Calculated properties

[hybrid DFT (HSE06)] vanadium ditelluride (R3m, No. 160) (remark: other calculations of this phase find no net moment): net magnetic moment = 1.00 μB/formula unit
[DFT (r2SCAN)] AlTiTaN4 (Pmc21): net moment = 0.00 μB per formula unit
[r2SCAN+rVV10] Li7MgCu4Ge3Si (P-43m, No. 215): magnetic moment = 0.00 μB/formula unit
[r2SCAN+rVV10] HgAs2O3 (P6/mmm): total spin moment = 0.00 μB per formula unit
[DFT (r2SCAN)] Cr2O2(CO3) (C2/c): magnetic moment = 0.00 μB/formula unit
[r2SCAN+rVV10] TmMg2Sn (P4/mmm, No. 123) (remark: 4f moments left out): magnetic moment per formula unit = 0.00 μB
[DFT (r2SCAN)] La2Cu9Ga8 (R-3m, No. 166): net magnetic moment = 0.00 μB/formula unit
[DFT (r2SCAN)] Tl3NbS4 (I-43m, No. 217): net magnetic moment = 0.00 μB per formula unit
[DFT (r2SCAN)] Fe5Ga2Si (I4/mmm, No. 139): net moment = 0.00 μB/formula unit
[DFT (r2SCAN)] Si4B4O7N4H2 (Pm): total spin moment = 0.00 μB/formula unit
[DFT (LDA)] MnRhCoZn (F-43m) (remark: other calculations of this phase find no net moment): net moment per formula unit = 3.23 μB
[r2SCAN+U] NaMnCl4 (P21/c, No. 14): magnetic moment = 4.00 μB per formula unit
[DFT (r2SCAN)] LaIr3Ge2 (P6/mmm): total magnetic moment per formula unit = 0.00 μB
[r2SCAN+rVV10] HgGeTe (P3m1): net magnetic moment = 0.00 μB per formula unit
[DFT-PBE] fct CoPt: total spin moment per formula unit = 2.24 μB
[r2SCAN-L] PtNO2F6 (Cmmm, No. 65): magnetic moment per formula unit = 1.00 μB